Computed values

crystal	symmetry	method	remark	result
CS2	Pbcn	r²SCAN+D3(BJ)	-	unit cell volume (12 atoms) 313.5 Å³
Sn2TiO4	P4_2/mbc, tetragonal	r²SCANh	-	unit cell volume 428.4 Å³; number of formula units Z 4
B2 CoHf	Pm-3m, cubic	DFT-r2SCAN	-	unit cell volume (Z = 1) 31.82 Å³
MoPtSi	Cmmm	SevenNet-l3i5 (machine-learned potential)	doubtful: it relaxed to a cell whose proportions differ from the given one's by over 8%	unit cell volume 175.8 Å³; number of atoms in the cell 12
fluorite-type CuAl2	-	DFT-PBE	-	unit cell volume (Z = 4) 196.2 Å³
SnInMg2Sr	I4mm, tetragonal	DFT (LDA)	-	unit cell volume (10 atoms) 263.5 Å³; volume per atom 26.35 Å³
MnCrTe2	P-3m1, trigonal	PET-OMat-S (machine-learned potential)	-	unit cell volume (Z = 1) 92.74 Å³
Pb4Pt	P4/nbm, tetragonal	MACE-MPA-0 (machine-learned potential)	-	unit cell volume 283.9 Å³; number of atoms in the cell 10
Ir2Au3PtFe2	Pmmm, orthorhombic	MACE-MPA-0 (machine-learned potential)	-	unit cell volume (8 atoms) 123.2 Å³
Pb3Mg5Cs2	I4/mmm, tetragonal	DFT-r2SCAN	-	unit cell volume 654.8 Å³; number of atoms in the cell 20
HfLa3N4	P2/c, monoclinic	DFT-r2SCAN	-	unit cell volume 262.1 Å³; number of formula units Z 2; volume per atom 16.38 Å³
AgBa2SbO6	I4/m, tetragonal	PBEsol+D3(BJ)	-	unit cell volume 285.4 Å³; number of formula units Z 2; volume per atom 14.27 Å³
LuHCl2	P6_3/mmc, hexagonal	DFT-HSE06	-	unit cell volume 170.4 Å³; number of formula units Z 2; volume per atom 21.30 Å³
C15 Mo2Zr	Fd-3m, cubic	EAM (force field)	-	unit cell volume (Z = 8) 434.1 Å³; volume per atom 18.09 Å³
PdLi2F6	P4_2/mnm, tetragonal	r²SCAN+rVV10	-	unit cell volume 188.1 Å³; number of atoms in the cell 18
Ba4Au3	P-1	DFT-r2SCAN	-	unit cell volume (Z = 1) 296.6 Å³